DFT results

* Cs2LiGaF6 (Fm-3m): DFT (PBEsol) unit cell volume 611.7 Å³, number of formula units Z 4